Computed values

TiMoFe4 (F-43m) / DFT-r2SCAN / energy above hull (E$_{hull}$): 123 meV/atom / E$_{coh}$: 4.82 eV/atom / N(E$_{F}$): 1.00 per eV per atom / bare electronic specific heat coefficient γ: 14.16 mJ/(mol K²) / crystallographic density D$_{x}$: 7.75 g/cm³
tetragonal Ca$_{2}$Pd$_{4}$Ge$_{3}$As (P$\bar{4}$m2, tetragonal) / DFT-r2SCAN / energy above hull (E$_{hull}$): 79 meV/atom / E$_{coh}$: 4.22 eV/atom / N(E$_{F}$): 0.45 per eV per atom / bare electronic specific heat coefficient γ: 10.5 mJ/(mol K²) / crystallographic density D$_{x}$: 6.98 g/cm³